First-principles data

## In2(HPO3)3 in P63/m
r²SCAN results
P 3p electron count per atom (filled states): 1.4
occupied P 3p band centre relative to the VBM: -4.67 eV
O 2p electron count per atom (filled states): 5.0
occupied O 2p band centre relative to the VBM: -2.14 eV